Calculated properties

| Compound | Space group | System | Theory | Remark | Result | experiment |
|---|---|---|---|---|---|---|
| CoFeAlO4 | P4122 | - | r²SCAN+U and HSE06 | - | static dielectric constant 11.8 | - |
| scheelite-type lithium gadolinium molybdate | I-4 | - | r²SCAN+U with the gap of HSE06, with independent particles | - | film extinction coefficient at 248 nm 0.17; thin-film refractive index (n) at λ = 248 nm 3.02 | - |
| MgAuAl4Ge2 | R-3m | - | r2SCAN | - | average volume of magnesium atoms by Bader partitioning 7.1 Å3; average volume of gold atoms by Bader partitioning 38.4 Å3; average volume of aluminum atoms by Bader partitioning 8.2 Å3; average volume of germanium atoms by Bader partitioning 37.6 Å3 | - |
| MgAuO2 | Cmmm | at T = 300 K | r2SCAN | - | median mean free path of heat-carrying phonons 40 nm; median vg of heat-carrying phonons 3.0 km/s; median relaxation time τ of the heat carriers 15 ps | - |
| Ni2PtS6 | C2/m | - | r²SCAN+rVV10 | - | E_form -0.36 eV/atom | - |
| wurtzite-stannite Cu2MnSiSe4 | - | - | r²SCAN and HSE06 | - | electronic dielectric constant 6.73; ionic permittivity 1.87; refr. index 2.60; double refraction 0.079; below-gap reflectance 0.197; electronic polarisability 27.2 Å³ per formula unit | - |
| C8H7NO3 | Pc | - | HSE06 | - | calculated minimum vertical gap between the valence and conduction bands 4.05 eV; calculated Eg (with SOC) 4.05 eV | - |
| La(111)–Hf-terminated HfB2(0001) interface | - | - | r²SCAN+rVV10 | - | reversible work per unit area to separate the interface into two free surfaces 2.84 J m-2; work of adhesion (capped at twice the metal surface energy) 1.70 J m-2; Young contact angle θY 0 ° | - |
| SrZn2P2 | P-3m1 | - | HSE06 with spin–orbit coupling | - | Seebeck coefficient along a at zero doping and T = 900 K -262 uV/K; Seebeck coefficient along c at zero doping and T = 900 K 561 uV/K | - |
| melt-quenched amorphous Mo0.5Si0.5 | - | - | r2SCAN | a learned potential made the glass; this method failed its lab check | κe + κL at 600 K 7.37 W/m·K | - |
| AgCuO2 | P21/c | - | r2SCAN | - | second-order elastic constant C11 160 GPa; second-order elastic constant C12 96.5 GPa; second-order elastic constant C13 78.0 GPa; second-order elastic constant C22 109 GPa; second-order elastic constant C23 64.9 GPa; second-order elastic constant C33 195 GPa | - |
| WSTe | P-6m2 | - | r²SCAN+D3(BJ) | - | lowest zone-center optical phonon frequency (negative if imaginary) 24.51 cm^-1 | - |
| BaAg8Se6 | R-3 | - | r²SCAN+rVV10 | - | Ag 4d electron count per atom (filled states) 9.8; Ag 4d-band center vs. EF (occupied states) -3.83 eV; Ba 5p electron count per atom (filled states) 6.0; Ba 5p-band center vs. EF (occupied states) -12.44 eV; Se 4p electron count per atom (filled states) 4.8; Se 4p-band center vs. EF (occupied states) -2.24 eV | - |
| BiInSn2Se5 | Cmc21 | - | r²SCAN shifted to the HSE06 gap with spin–orbit coupling | - | calculated excess of the optical onset over the energy gap 0.08 eV; direct optical absorption onset E_onset at 10 μm⁻¹ 1.66 eV; direct absorption coefficient at 589 nm 36 per μm; theoretical maximum power conversion efficiency of a 0.5 μm thick solar cell from direct absorption 29.2 % | - |
| MnICl | P21/m | - | r²SCAN+U+rVV10 | - | mh* along b 0.29 m₀; hole effective mass at 10° from the c axis 4.4 m₀; hole effective mass at 10 degrees from the direction perpendicular to the bc plane 12 m₀ | - |
| K3AgZr2Se6 | C2/m | - | HSE06 | - | calculated energy gap 1.97 eV | - |
| ordered Mg0.5Cd0.5Te | Cm | Te vacancy (V_Te), crystallographic site 2a located at 0.31, 0, 0.44 | DD-RSH-CAM | further charges may be stable | (2+/0) charge transition level above the VBM 1.57 eV; (2+/0) charge transition level below the CBM 1.36 eV; (0/2−) charge transition level above the VBM 2.37 eV; (0/2−) charge transition level below the CBM 0.55 eV | - |
| CuPS3 | C2/m | C2/m-ordered, unlike-pair fraction 43% | PET-MAD-S 1.6 (machine-learned potential) | - | largest normal-mode wavenumber at the simulation cell's Brillouin-zone center 560.6 cm^-1; E_rel (reference: C2/m ordering, 57% unlike pairs) 195.8 meV/atom | - |
| CaHfZnSb3 | P21/m | - | r²SCAN+rVV10 | - | σ_abs/V for a small spherical nanoparticle in water at λ = 400–700 nm 13 μm²/μm³; σ_abs/V for a small spherical nanoparticle in water at λ = 700–1350 nm 6.6 μm²/μm³ | - |
| CaY2Te3 | P-3m1 | - | r²SCAN+rVV10 | - | density of states at the Fermi level with spin-orbit coupling 0.39 per eV per atom | - |
| RhPdPt2 | P4/mmm | - | r2SCAN | - | rhodium electric field gradient (EFG) asymmetry parameter 0.00; palladium electric field gradient (EFG) asymmetry parameter 0.00 | - |
| marcasite-type FeP2 | Pnnm | - | r2SCAN | - | atomic volume 12.6 Å^3/atom | - |
| Tl4USe5 | I4/m | - | r²SCAN shifted to the HSE06 gap with spin–orbit coupling | - | ordinary index no at 589 nm (E ⊥ c) 3.76; refractive index nc at 589 nm 3.66 | - |
| yttrium orthovanadate (YVO4) | I41/amd | pressurized to 6 GPa | PBEsol | - | calculated minimum direct band gap 2.921 eV | YVO4 (I41/amd) at ambient pressure: band gap 3.5 eV (host of activated phosphor) |
| MgCd3S4 | C2/m | - | PET-OMat-S (machine-learned potential) | - | lowest zone-center optical phonon frequency (negative if imaginary) 67.29 cm^-1 | - |
| Ta3In | P4/mmm | (110) surface, 9.6 Å film | HSE06 | - | calculated energy gap 0.00 eV | - |
| IrBiS | P213 | - | r2SCAN | - | static dielectric constant 25.8 | - |
| RbPbSbBr4Cl2 | C2 | - | vdW-DF3-opt1 | - | RbPbSbCl6–RbPbSbBr6 mixing energy (P312 endmembers as reference) -0.654 meV/atom | - |
| Ba2CaF6 | I4/mmm | - | HSE06 | - | calculated minimum direct band gap 8.334 eV | - |
| Fe3Co3Ni2 | Immm | - | r2SCAN | - | atomic volume 11.2 Å^3/atom | - |
| COTe | R3m | - | rMGGAC | - | calculated minimum direct band gap 3.734 eV | - |
| CdHg5Te6 | P3m1 | +0.8% [0001] uniaxial strain | HSE06 | - | atomic volume 35.4 Å^3/atom | - |